formula  space group  system  theory  remark  result
ordered Mg₀.₂₅Zn₀.₇₅  P6₃/mmc  -  PBEsol  -  density of states within about 0.4 eV of the Fermi level 0.252 states/eV per atom; highest zone-centre vibration of the computed cell 269.8 cm⁻¹
La₂Bi  I4/mmm  -  r2SCAN+rVV10  -  density of states within about 0.4 eV of the Fermi level 1.115 states/eV per atom
D022 tantalum trialuminide  I4/mmm  -  PBEsol  -  density of states within about 0.4 eV of the Fermi level 0.188 states/eV per atom; shear modulus (Hill average) 109.6 GPa; Young's modulus (Hill average) 260.4 GPa; elastic constant C11 260.2 GPa; elastic constant C12 102.5 GPa; elastic constant C13 59.44 GPa
WRe₂SnTe₈  Pm  6 GPa  PBE+D3(BJ)  -  density of states within about 0.4 eV of the Fermi level 0.540 states/eV per atom
VW₂NbS₈  Pmm2  (010) plane strained biaxially by +1.5%, remaining dimensions unchanged  PBE+D3(BJ)  doubtful  density of states within about 0.4 eV of the Fermi level 0.436 states/eV per atom; spin polarisation near the Fermi level -4.03 %; largest spin moment on one atom 0.224 μB
HfTaC₂  P4/mmm  -  TPSS  -  density of states within about 0.4 eV of the Fermi level 0.255 states/eV per atom
hexagonal tantalum diboride  -  -  WC  doubtful  density of states within about 0.4 eV of the Fermi level 0.308 states/eV per atom
ordered Zr₀.₅Ti₀.₅N  P4/mmm  -  LDA  -  density of states within about 0.4 eV of the Fermi level 0.408 states/eV per atom; energy of mixing from TiN and ZrN in the Fm-3m structure 89.65 meV/atom